Computed values

r²SCAN with HSE06 band edges run on N2S3Y4 (Pnnm), Mg atom occupying an Y lattice site, Wyckoff position 4g (0.21, 0.44, 0) (remark: further charges may be stable) finished: emission width at 300 K (electron capture at charge 0) = 0.48 eV
r²SCAN+rVV10 with HSE06 band edges run on S4SrY2 (Cmcm), Zr atom occupying an Y lattice site (remark: further charges may be stable) finished: emission width at 300 K (hole capture at charge 0) = 0.37 eV
r²SCAN with HSE06 band edges run on RbNa2BO3 (Pmmn), N on O's site, site 4f at 0.54 0.25 0.66 (remark: further charges may be stable) finished: emission width at 300 K (hole capture at charge -1) = 0.72 eV
r²SCAN with HSE06 band edges run on ZnInGaO4 (R3m), Nb on Ga's site (remark: further charges may be stable) finished: emission width at 300 K (hole capture at charge +1) = 0.65 eV
r²SCAN+rVV10 with HSE06 band edges run on I2K2ORb2 (I4/mmm), I vacancy finished: emission width at 300 K (electron capture at charge +1) = 0.39 eV
DD-RSH-CAM run on cadmium(II) telluride, As atom occupying a Te lattice site (remark: further charges may be stable) finished: emission width at 300 K (electron capture at charge 0) = 0.27 eV
r²SCAN with HSE06 band edges run on ordered MgSiAs1.5P0.5 (C2), As vacancy, Wyckoff site 2a, x = 0, y = 0.7, z = 0 finished: emission width at 300 K (hole capture at charge -1) = 0.30 eV
r²SCAN with HSE06 band edges run on AgBSe2 (I-42d), Se on the B site (remark: further charges may be stable) finished: emission width at 300 K (hole capture at charge -2) = 0.34 eV
r²SCAN with HSE06 band edges run on alpha-Ga2O3 (R-3c), Al on Ga's site finished: emission width at 300 K (electron capture at charge +1) = 0.72 eV
r²SCAN with HSE06 band edges run on low clinoenstatite magnesium metasilicate, Li atom occupying a Mg lattice site, 4e site (0.24, 0.01, 0.46) (remark: further charges may be stable) finished: emission width at 300 K (electron capture at charge 0) = 0.85 eV
r²SCAN with HSE06 band edges run on Mg2GaSbN4 (Pmn21), Li on Mg's site (remark: further charges may be stable) finished: emission width at 300 K (electron capture at charge 0) = 0.45 eV
r²SCAN with HSE06 band edges run on pectolite (Ca2HNaO9Si3), Al atom occupying a Si lattice site, 2i position, fractional coordinates 0.15, 0.55, 0.78 finished: emission width at 300 K (electron capture at charge 0) = 1.03 eV
r²SCAN+rVV10 with HSE06 band edges run on Ca2BiF (P21/c), Sn on Bi's site (remark: further charges may be stable) finished: emission width at 300 K (electron capture at charge 0) = 0.35 eV
r²SCAN with HSE06 band edges run on Zn7P10 (Fdd2), Zn vacancy, site 16b at 0.11 0.29 0.67 (remark: further charges may be stable) finished: emission width at 300 K (electron capture at charge -1) = 0.34 eV
r²SCAN with HSE06 band edges run on Ba2NdO6Sb (R-3), O vacancy (remark: further charges may be stable) finished: emission width at 300 K (electron capture at charge +1) = 0.69 eV
r²SCAN+rVV10 with HSE06 band edges run on ScPSe3S (P-1), Br on Se's site, site 2i at 0.41 0.26 0.37 finished: emission width at 300 K (hole capture at charge 0) = 0.40 eV
r²SCAN with HSE06 band edges run on Al2C3N6 (R-3c), Mg atom occupying an Al lattice site (remark: further charges may be stable) finished: emission width at 300 K (electron capture at charge 0) = 0.56 eV
r²SCAN with HSE06 band edges run on Al7BN8 (Cm), interstitial Mg atom finished: emission width at 300 K (hole capture at charge +1) = 0.76 eV
r²SCAN+rVV10 with HSE06 band edges run on AsIn3Se6 (P-1), Sn atom occupying an As lattice site finished: emission width at 300 K (hole capture at charge -1) = 0.30 eV
r²SCAN with HSE06 band edges run on CuErS2 (Pnma), Zr atom occupying an Er lattice site (remark: further charges may be stable) finished: emission width at 300 K (hole capture at charge 0) = 0.29 eV
r²SCAN+rVV10 with HSE06 band edges run on MgPS2Se (C2/m), P vacancy finished: emission width at 300 K (hole capture at charge -1) = 0.52 eV
r²SCAN+rVV10 with HSE06 band edges run on SrLaAgSe2S (Cmcm), interstitial H finished: emission width at 300 K (electron capture at charge 0) = 0.44 eV
r²SCAN+rVV10 with HSE06 band edges run on O9Se2V2 (P2_1/c), N atom occupying an O lattice site, 4e site (0.06, 0.54, 0.84) (remark: further charges may be stable) finished: emission width at 300 K (hole capture at charge -1) = 0.60 eV
r²SCAN with HSE06 band edges run on barium hexafluorostannate (R-3), O atom occupying a F lattice site finished: emission width at 300 K (hole capture at charge -1) = 0.75 eV
r²SCAN with HSE06 band edges run on anhydrous magnesium sulfate (Pnma), O vacancy, 8d: 0.12, 0.07, 0.34 (remark: further charges may be stable) finished: emission width at 300 K (electron capture at charge +2) = 1.23 eV
r²SCAN with HSE06 band edges run on ordered Ba0.5Ca0.5O (Pnma), K atom occupying a Ba lattice site (remark: further charges may be stable) finished: emission width at 300 K (electron capture at charge 0) = 0.52 eV
r²SCAN with HSE06 band edges run on calcium metagermanate (P-1), vanadium atom occupying a Ge lattice site, 2i position, fractional coordinates 0.28, 0.77, 0.5 finished: emission width at 300 K (hole capture at charge 0) = 0.76 eV
r²SCAN+rVV10 with HSE06 band edges run on ordered Cd0.5Zn0.5Se (I-42d), native Se interstitial finished: emission width at 300 K (electron capture at charge +1) = 0.27 eV
r²SCAN with HSE06 band edges run on BaMgO8Si2Sr2 (P-3m1), O vacancy, 6i position, fractional coordinates 0.18, 0.82, 0.68 (remark: further charges may be stable) finished: emission width at 300 K (electron capture at charge +1) = 0.79 eV
r²SCAN+rVV10 with HSE06 band edges run on AgGaSe4Si (I-4), vanadium atom occupying a Ga lattice site finished: emission width at 300 K (hole capture at charge -1) = 0.33 eV
r²SCAN with HSE06 band edges run on layered perovskite lanthanum dititanate (P2_1), N atom occupying an O lattice site, Wyckoff site 2a, x = 0.27, y = 0.66, z = 0.59 finished: emission width at 300 K (electron capture at charge 0) = 0.63 eV
r²SCAN with HSE06 band edges run on diopside (calcium magnesium disilicate), Si vacancy finished: emission width at 300 K (hole capture at charge -2) = 0.80 eV